monoclinic Ga2Mg3La2 [C2/m] by r2SCAN => ε_2 at 3 eV excluding the intraband (Drude) term 10, ε_2 at 5 eV excluding the intraband (Drude) term 5.9
trigonal Sm2O2S [P-3m1], temperature: 300 K by r2SCAN => median mean free path (MFP) of heat-conducting phonons 70 nm, κ-weighted median phonon speed 2.7 km/s, median lifetime of heat-carrying phonons 24 ps
trigonal OsRbTeO6 [P312] by r2SCAN shifted to the HSE06 gap => long-wavelength refractive index 2.02, electronic part of the relative permittivity (ε_el) 4.08, real refractive index (589 nm) 2.35, long-wavelength refractive-index anisotropy 0.381, birefringence value (Δn) at λ = 589 nm 0.783, direct-transition absorption onset at α = 1 × 10⁴ cm⁻¹ 2.11 eV
hexagonal CuTi6Te2 [P-62m] by PBEsol (remark: doubtful) => ab-plane electron-phonon resistivity at 300 K 250.5 micro-ohm cm, phonon-limited resistivity along the c axis at 300 K 22.28 micro-ohm cm, electron-phonon interaction constant lambda 0.216, electron mean free path at 300 K 4.473 nm
Gd2MoO6 [I41/acd], at 600 K by r2SCAN => ω at 50% κ_ph accumulation (100 nm grains) 153 1/cm, ω at 90% κ_ph accumulation (100 nm grains) 530 1/cm
tetragonal Fe2B(101) on top of monoclinic Ba3P14(010) by r2SCAN+rVV10 (remark: this method failed a lab check: work of separation) => work of separation (WoS) 2.06 J/m2
Mn2Cr3O12 [P21/c] by r2SCAN+U => D_calc 3.22 g/cm^3, decomposition energy ΔE_d (compound minus competing phases) 35 meV atom⁻¹
tetragonal Ga2Ir2La [P4/nmm] by r2SCAN => density of states at the Fermi energy 0.41 per eV per atom
orthorhombic MoV2Nb3 [Cmmm] by r2SCAN => Nb 4d orbital occupancy per atom 4.3, barycentre of the filled part of the Nb 4d band referenced to the Fermi energy -1.98 eV, V 3d orbital occupancy per atom 3.8, barycentre of the filled part of the V 3d band referenced to the Fermi energy -1.44 eV, Mo 4d orbital occupancy per atom 5.3, barycentre of the filled part of the Mo 4d band referenced to the Fermi energy -2.06 eV
orthorhombic AlBiO3 [Pcca], temperature: 300 K by r2SCAN => median velocity of phonons carrying heat along the worst-conducting direction 1.5 km/s, median relaxation time τ of the heat carriers in the most thermally resistive direction 19 ps
monoclinic Ti4Hf2Ge3N3 [C2/c] by r2SCAN => principal EFG component V_zz at the Hf site 1.07 ×10²¹ V/m², (V_xx − V_yy)/V_zz at the Hf site 0.97, magnitude of C_Q(Hf) 86.9 MHz, highest Hf NQR frequency 16.8 MHz
orthorhombic Nb3Cl7 [Cmce] by HSE06 => theoretical band gap 1.45 eV